Computed values

- lanthanum gold arsenide LaAuAs [P-3m1]: GGA-PBE volume of the conventional unit cell (Z = 2) 145.7 Å³, volume per atom 24.29 Å³
- intermetallic Ta3Ru [P4/mmm]: MACE-MPA-0 (machine-learned potential) volume of the conventional unit cell 68.28 Å³, number of formula units Z 1
- Sr4AuZn3 [P4/mmm]: r²SCAN volume of the conventional unit cell 230.6 Å³, number of formula units Z 1, volume per atom 28.82 Å³
- yttrium nickel silicide YNi2Si2 [P4/nmm]: MACE-MPA-0 (machine-learned potential) volume of the conventional unit cell (Z = 2) 150.1 Å³, volume per atom 15.01 Å³
- rubidium protactinium neptunium telluride Rb2PaNpTe4 [P2/m]: r²SCAN+rVV10 volume of the conventional unit cell (Z = 1) 303.8 Å³
- intermetallic NiAg [R-3m]: MACE-MPA-0 (machine-learned potential) volume of the conventional unit cell (hexagonal axes, 6 atoms) 87.18 Å³
- C18H16 [P2_1/c]: r²SCAN+rVV10 volume of the conventional unit cell 584.1 Å³, number of formula units Z 2
- KVBrCl4 [C2/m]: r²SCAN+U+rVV10 volume of the conventional unit cell (Z = 4) 782.3 Å³, volume per atom 27.94 Å³
- gallium aluminum arsenide Ga3AlAs4 [Amm2]: GFN1-xTB (tight binding) volume of the conventional unit cell 374.4 Å³, number of formula units Z 2, volume per atom 23.40 Å³
- intermetallic La4RuAg3 [Pmm2]: HSE volume of the conventional unit cell (Z = 1) 222.9 Å³
- Nb3Hg2B4 [P-3m1]: r²SCAN volume of the conventional unit cell (9 atoms) 116.6 Å³
- NdGa [Cmcm]: GGA-PBE volume of the conventional unit cell 215.3 Å³, number of atoms in the cell 8